DFT results

formula & space group & case & method & remark & result \\
\hline
MgZn$_5$Te$_6$ & #156 & Au$_\text{Zn}$ center (site 2 of 5), 1-in-15 replacement & LDA & doubtful & net spin moment of the cell 0.000 μB; largest spin moment on one atom 0.000 μB \\
magnesium sesquicarbide & #12 & Ag$_\text{Mg}$ center, 1-in-24 replacement & GGA-PBEsol & doubtful & net spin moment of the cell 0.321 μB; largest spin moment on one atom 0.035 μB \\
Si$_2$CN$_4$ & #41 & Rh$_\text{Si}$ center, 12.5% Rh substitution & r2SCAN+D3(BJ)-ATM & - & net spin moment of the cell 1 μB; largest spin moment on one atom 0.348 μB \\
SrPb2F6 & Immm & neutral F vacancy (10-fold site), 36-atom cell & PBEsol+D3(BJ) & - & net spin moment of the cell 1 μB; largest spin moment on one atom 0.259 μB \\
SrMnSn & #129 & V$_\text{Sn}^{×}$ center, periodic cell with 24 atoms & r2SCAN+rVV10 & doubtful & net spin moment of the cell 0.000 μB \\